DFT results

TiP2O6F2 in P-3, sheet, 2 layers by HSE06+D3 -> energy of cleavage 0.2 J m-2
cadmium dibromide (CdBr2) in R-3m, #166, 2D sheet, 4-layer by r2SCAN+rVV10 -> energy of cleavage 0.2 J m-2
magnesium diiodide (MgI2) in P3m1, #156, 2D sheet, 4-layer by HSE06+D3 -> energy of cleavage 0.1 J m-2
Ti3Te2 in I4/mmm, #139, 2D sheet, 2-layer by rVV10 -> energy of cleavage 0.5 J m-2
SnPt2O6 in C2/m, #12, 2D sheet, 2-layer by r2SCAN+D3(BJ) -> energy of cleavage 0.5 J m-2
plumbous iodide (PbI2) in P3m1, #156, 2D sheet, 4-layer by r2SCAN+rVV10 -> energy of cleavage 0.2 J m-2
HfPtS4 in C2/m, #12, 2D sheet, 1L by PET-MAD-S 1.6+D3(BJ) (machine-learned potential) -> energy of cleavage 0.4 J m-2
Hf2Sn2PtSe10 in Cm, sheet, 1 layer by rVV10 -> energy of cleavage 0.4 J m-2
V2Sn3S10 in C2/m, #12, 2D sheet, 2-layer by rVV10 -> energy of cleavage 0.4 J m-2
V2Pt3S3Se7 in Cm, #8, 2D sheet, 2-layer by rVV10 -> energy of cleavage 0.5 J m-2
Pb3CdSSe3 in Imm2, #44, 2D sheet, 1L by rVV10 -> energy of cleavage 0.5 J m-2
ScSeCl in Pmmn, #59, 2D sheet, 3-layer by rVV10 -> energy of cleavage 0.3 J m-2
Ga6Te4SeS in Cm, #8, 2D sheet, 1L by r2SCAN+D3(BJ) -> energy of cleavage 0.3 J m-2
RhSbSe4 in C2/m, #12, 2D sheet, 1L by r2SCAN+D3(BJ) -> energy of cleavage 0.4 J m-2
Ti2SnPtSe8 in C2/m, #12, 2D sheet, 1L by r2SCAN+D3(BJ) -> energy of cleavage 0.4 J m-2
Sc2CF2 in P-3m1, #164, 2D sheet, 1L by HSE06+D3 -> energy of cleavage 0.4 J m-2